crystal & space group & case & method & result \\
\hline
Ti2VGa & P4_2/mmc, tetragonal & - & DFT-r2SCAN & modulus of the vanadium nuclear quadrupole coupling e²Qq/h 0.937 MHz; highest V NQR frequency 0.201 MHz; principal component of the electric field gradient at the gallium site 1.00 ×10²¹ V/m²; ηQ(Ga) 0.95; modulus of the gallium nuclear quadrupole coupling e²Qq/h 4.11 MHz; highest Ga NQR frequency 2.35 MHz \\
AgAlF5 & Immm, orthorhombic & - & DFT-r2SCAN & magnetization M 0.00 μB per atom \\
Cs2Mg2S3 & C2/m, monoclinic & - & r²SCAN+rVV10 & distance between the nearest magnesium and sulfur atoms 2.36 angstrom; distance between the nearest cesium and sulfur atoms 3.37 angstrom \\
Cd4HgS4Se & R3m, rhombohedral & (11-20)-oriented surface, 8.3 Å thick film & HISS+SOC & CBM depth below vacuum 4.07 eV \\
Ca2MnNi2 & C2/m, monoclinic & - & PBEsol+SOC & magnetization M 0.00 μB per atom \\
Pd5InS & P4/mmm & - & DFT-r2SCAN & 4d-projected local density of states at the Fermi level per eV per palladium atom 0.38; 5s-projected local density of states at the Fermi level per eV per indium atom 0.049; 5p-projected local density of states at the Fermi level per eV per indium atom 0.22; 3p-projected local density of states at the Fermi level per eV per sulfur atom 0.60 \\
YAgZnGa2 & I-4m2, tetragonal & - & DFT-r2SCAN & density of states at the Fermi level 0.33 per eV per atom \\
Rb2Zn5As4 & Cmcm & - & r²SCAN+rVV10 & bulk modulus B0 54 GPa \\
La3AuIn2 & P4/mmm, tetragonal & - & DFT-r2SCAN & E_f -0.70 eV atom⁻¹ \\
ZnSiO3 ilmenite & - & - & DFT-r2SCAN & mean Bader basin volume V_Bader of Zn 8.7 Å^3; mean Bader basin volume V_Bader of Si 2.5 Å^3; mean Bader basin volume V_Bader of O 11.2 Å^3 \\
monoclinic CoGe & - & - & DFT-r2SCAN & C46 -8.7 GPa \\
Tl5GaI6 & C2/m, monoclinic & - & r²SCAN+rVV10 & mean Bader basin volume V_Bader of Tl 33.5 Å^3; mean Bader basin volume V_Bader of Ga 25.6 Å^3; mean Bader basin volume V_Bader of I 49.2 Å^3 \\